Task: estimate the r2SCAN meta-GGA result for Y2NiAu [P21/m].
Answer: bare conduction-electron plasma energy E<sub>p</sub> 3.99 eV, lowest principal unscreened plasma frequency 2.99 eV, lowest plasmon frequency 12.33 eV, Q<sub>LSP</sub> (−ε′/ε″) at 633 nm 0.26, α<sub>s</sub> (opaque sample) 38 % and VLT (10 nm film) 28 %

Task: estimate the HSE06 hybrid DFT result for PdInSn [P63mc] (remark: doubtful: it includes the strain energy of another functional's geometry).
Answer: ΔE<sub>f</sub> -0.40 eV per atom

Q: What does vdW-DF-cx give for MgS [F-43m]?
A: The ΔE<sub>f</sub> is -1.47 eV per atom.
In the lab, MgS (Fm-3m) shows a formation enthalpy of -347 kJ/mol (298 K).

Task: estimate the r2SCAN+rVV10 result for Pa<sub>2</sub>CsBr<sub>8</sub> [P-1].
Answer: E<sub>hull</sub> 98 meV per atom, cohesion energy 4.08 eV per atom, mass per unit volume 4.68 g/cm³ and spin-orbit-corrected formation energy per atom -1.676 eV per atom

Task: estimate the DD-RSH-CAM result for PbMg<sub>2</sub>F<sub>6</sub> [P-31m].
Answer: calculated minimum direct band gap 9.534 eV

Q: What does r2SCAN+U give for BaFeC<sub>2</sub>O<sub>6</sub> [P-1]?
A: The C<sub>24</sub> is -12.7 GPa, the C<sub>25</sub> is -7.4 GPa, the C<sub>26</sub> is 9.5 GPa, the C<sub>34</sub> is 2.2 GPa, the C<sub>35</sub> is -1.4 GPa and the C<sub>36</sub> is 2.5 GPa.

Q: What does PBE0 give for a La atom occupying a Hf lattice site complexed with an Y atom occupying a Hf lattice site in monoclinic HfO<sub>2</sub> [P2<sub>1</sub>/c]?
A: The E<sub>bind</sub> ((La<sub>Hf</sub>-Y<sub>Hf</sub>)′′ formed from La<sub>Hf</sub>′ + Y<sub>Hf</sub>′, positive if bound) is -0.15 eV.

Q: What does r2SCAN+rVV10 shifted to the HSE06 gap give for GaLaSe<sub>2</sub> [Pmc2<sub>1</sub>]?
A: The n(0) is 3.29, the ε<sub>∞</sub> is 10.8, the index of refraction at 589 nm is 4.21, the static electronic birefringence is 0.208, the birefringence (λ = 589 nm) is 0.787 and the energy at which direct absorption first reaches 1 per micrometre is 1.63 eV.

Q: What does r2SCAN+U give for CoLaB<sub>5</sub>O<sub>10</sub> [P2<sub>1</sub>/c]?
A: The B–O nearest-neighbor distance is 1.34 Å, the Co–O nearest-neighbor distance is 2.08 Å and the La–O nearest-neighbor distance is 2.38 Å.

Task: estimate the r2SCAN meta-GGA result for Hf<sub>3</sub>Mg [I4/mmm].
Answer: plasma frequency ω<sub>p</sub> 2.32 eV, square root of the mean-square Fermi velocity 2.89 ×10⁵ m/s, interconnect figure of merit ρλ 28.8 ×10⁻¹⁶ Ω m², minimum plasma frequency 2.31 eV, maximum Drude plasma frequency 2.36 eV and product of resistivity and electron mean free path along the most favourable axis 28.1 ×10⁻¹⁶ Ω m²

Task: estimate the DFT (PBEsol) result for monoclinic WMnO₄ [P2/c] (remark: in its own antiferromagnetic order).
Answer: net spin moment 0.00 μB/atom

Q: What does r2SCAN meta-GGA give for AgPtCa<sub>4</sub> [P4/mmm]?
A: The VLT (10 nm film) is 45 %, the spectral width of the hyperbolic regime is 0.00 eV and the average interband contribution to Im(ε) in the 800–2500 nm range is 27.

Q: What does r2SCAN meta-GGA give for TaNb2Be9 [R-3m]?
A: The mean energy for a set of vacant lattice sites is 1.98 eV.

Q: What does HSE06 hybrid DFT give for Pt<sub>3</sub>Rh [Pm-3m]?
A: The cell volume per atom is 14.7 Å³/atom.

Task: estimate the r2SCAN meta-GGA result for HfNiZn5 [P4/mmm].
Answer: interband contribution to ε<sub>2</sub> at 0.5 eV 53, interband contribution to ε<sub>2</sub> at 0.75 eV 42, interband contribution to ε<sub>2</sub> at 1 eV 29, interband contribution to ε<sub>2</sub> at 1.25 eV 24, interband contribution to ε<sub>2</sub> at 1.5 eV 22 and interband contribution to ε<sub>2</sub> at 2 eV 13

Task: estimate the r2SCAN+rVV10 result for P63/mmc Cr2AlC(0001) on Imma MgB7(011) (remark: this method failed a lab check: work of separation).
Answer: W<sub>sep</sub> 4.55 J/m^2

Q: What does r2SCAN with HSE06 band edges give for an O atom occupying a P lattice site in SnCd<sub>2</sub>SiP<sub>4</sub> [I-4] (in the growth that favours it most) (remark: further charges may be stable)?
A: The formation energy E<sub>f</sub> of the defect with charge +1 for a Fermi level at the top of the valence band is 1.31 eV, the formation energy E<sub>f</sub> of the defect with charge 0 for a Fermi level at the top of the valence band is 2.34 eV and the formation energy E<sub>f</sub> of the defect with charge -1 for a Fermi level at the top of the valence band is 3.23 eV.

Task: estimate the r2SCAN+rVV10 result for Ba<sub>4</sub>Sb<sub>2</sub>N [I4/mmm].
Answer: mean Bader charge on barium atoms 1.30 e, mean Bader charge on antimony atoms -1.83 e and mean Bader charge on nitrogen atoms -1.53 e

Task: estimate the rev-vdW-DF2 result for Ga<sub>2</sub>IrBa [R-3m] (remark: doubtful: it includes the strain energy of another functional's geometry).
Answer: ΔE<sub>f</sub> -0.50 eV per atom

Q: What does r2SCAN meta-GGA give for Ir<sub>2</sub>B<sub>3</sub> [P6<sub>3</sub>/mmc]?
A: The volume-normalized absorption cross section of a small nanosphere in water (400–700 nm) is 14 μm²/μm³ and the volume-normalized absorption cross section of a small nanosphere in water (700–1350 nm) is 4.2 μm²/μm³.

Q: What does r2SCAN meta-GGA give for a Ba<sub>5</sub>Ru<sub>2</sub>O<sub>11</sub>(001) slab [C2/c] (top layer a half-occupied layer of O, then Ba and O)?
A: The outward relaxation of surface O atoms relative to the slab center is -0.01 Å.

Task: estimate the AMSET without the carriers' screening of phonons (r2SCAN's bands fitted to HSE06's, with spin-orbit coupling) result for Sb<sub>2</sub>Se<sub>2</sub>S [Pnma] (temperature: 900, bands: hse06, carriers: electrons, doping: 19).
Answer: AMSET-calculated electron mobility μ<sub>e</sub> at 900 K 10 cm2/V·s, AMSET-calculated n-type mobility at 900 K along the axis with the second-highest mobility 4 cm2/V·s, POP share of the total electron scattering rate at 900 K (pure crystal) 92 %, inverse electron lifetime due to polar phonons in the impurity-free crystal at 900 K 318.2 per ps, electron drift mobility μ computed using AMSET at a carrier density of 10¹⁹ cm⁻³ and 900 K 9 cm2/V·s and electron conductivity σ<sub>n</sub> at 900 K (10¹⁹ electrons/cm³, AMSET) 15 S/cm

Q: What does r2SCAN+rVV10 give for amorphous Si71B13Al8Sr8 oxynitride with 62% N (remark: a learned potential made the glass)?
A: The mass density ρ<sub>m</sub> is 2.897 g/cm³, the elastic modulus is 138.650 GPa, the mean cationic coordination number ⟨CN⟩ is 4.111, the avg. bond length is 1.837 Å and the per-atom formation energy is -1.744 eV per atom.

Q: What does r2SCAN+rVV10 give for magnesium aluminate (100) (Fd-3m) with a vanadium nitride (100) (Fm-3m) overlayer?
A: The shortest distance across the interface is 1.91 Å.

Task: estimate the r2SCAN+U result for MnAt2O6 [P21].
Answer: ΔE<sub>f</sub> -0.85 eV per atom

Task: estimate the r2SCAN+rVV10 result for TiMnS<sub>4</sub> [P2/m].
Answer: electron effective mass parallel to the layers 0.84 m0, m*<sub>DOS</sub> (electrons) 2.7 m0, electron effective density of states (Nc) at room temperature 1.1e+20 cm⁻³, energy separation to the next conduction band of the same spin 0.04 eV, effective mass of a hole (m*<sub>h</sub>) 0.33 m0 and in-plane m<sub>h</sub>* 0.22 m0

Task: estimate the r2SCAN meta-GGA result for VWTa<sub>2</sub>C<sub>4</sub> [Amm2] (remark: doubtful).
Answer: electrical resistivity at 300 K 94.7 μΩ cm

Task: estimate the PET-OMAD-S (machine-learned potential) result for Al<sub>4</sub>NAs<sub>3</sub> [Amm2].
Answer: min. optical phonon freq. at Γ (imag. as negative) 47.82 cm^-1

Task: estimate the Boltzmann equation in r2SCAN+rVV10, with Hg's mass set to 65.4 result for GaHg<sub>2</sub>CuSe<sub>4</sub> [I-42m] (temperature: 300, mass of: Hg, mass: 65.4) (remark: without scattering by electrons).
Answer: directionally averaged κ<sub>L</sub> at room temperature from the r2SCAN phonon BTE with one element's mass altered 1.24 W/m-K, largest eigenvalue of κ<sub>lat</sub> (r2SCAN, phonon BTE, T = 300 K, one element's mass altered) 1.34 W/m-K, smallest principal component of the lattice thermal conductivity tensor at room temperature from the Boltzmann transport equation with r²SCAN and a modified mass for one element 1.05 W/m-K, ratio of maximum to minimum directional lattice thermal conductivity at room temperature from the Boltzmann transport equation with r2SCAN and an altered atomic mass for one element 1.28, isotopically pure average lattice thermal conductivity at room temperature (r2SCAN, BTE, one element's mass changed) 1.25 W/m-K and lattice thermal conductivity along the a axis at room temperature from the Boltzmann transport equation in r2SCAN with the atomic mass of one element changed 1.34 W/m-K

Task: estimate the r2SCAN meta-GGA result for Hf3Cu4Sn2 [P-62m].
Answer: hafnium 5d density of states at the Fermi energy per eV per hafnium atom 0.71, copper 3d density of states at the Fermi energy per eV per copper atom 0.098, tin 5s density of states at the Fermi energy per eV per tin atom 0.010 and tin 5p density of states at the Fermi energy per eV per tin atom 0.11

Task: estimate the r2SCAN+U result for PbIn2CrF8 [P-1].
Answer: principal component of the electric field gradient at the lead site -16.5 ×10²¹ V/m², EFG asymmetry parameter η at the Pb site 0.92, principal component of the electric field gradient at the indium site -13.5 ×10²¹ V/m², EFG asymmetry parameter η at the In site 0.33, size of the In NMR quadrupolar coupling C<sub>Q</sub> 252 MHz and highest nuclear quadrupole resonance frequency of indium 41.6 MHz

Task: estimate the r2SCAN+U result for double perovskite WCoCa<sub>2</sub>O<sub>6</sub>.
Answer: mean Bader charge on calcium atoms 1.61 e, mean Bader charge on cobalt atoms 1.44 e, mean Bader charge on tungsten atoms 3.17 e and mean Bader charge on oxygen atoms -1.31 e